CeS3 (P21/m) by r2SCAN+rVV10 → electron mass (along b) 8.6 m_e, electron mass (along a) 21 m_e
Tl₄Sc₃NpTe₈ (R-3m) by r2SCAN+rVV10 → electron mass (in the ab plane) 0.68 m_e, electron mass (along c) 29 m_e
LiInZrBr6 (P-31c) by r2SCAN+rVV10 → electron mass (in the ab plane) 1.5 m_e, electron mass (along c) 1.0 m_e
LiTl(IO₃)₄ (P-1) by r2SCAN+rVV10 → electron mass (at 18° from [1−10]) 0.90 m_e, electron mass (at 17° from [11−1]) 1.4 m_e, electron mass (at 6° from [111]) 3.3 m_e
Na₃LiZr₃Se₈ (R-3m) by DFT (r2SCAN) → electron mass (in the ab plane) 0.53 m_e, electron mass (along c) 1.6 m_e
C12H18N4 (P21/c) by r2SCAN+rVV10 → electron mass (at 2° from a) 2.9 m_e, electron mass (along b) 4.7 m_e
K₂EuBe₂F₈ (R-3m) by DFT (r2SCAN) → electron mass (in the ab plane) 0.53 m_e, electron mass (along c) 0.80 m_e
CaMn₂Cm₂Ti₂O₁₂ (P1) by r2SCAN+U → electron mass (along c) 0.42 m_e, electron mass (at 9° from [110]) 4.5 m_e, electron mass (at 9° from [1−10]) 9.7 m_e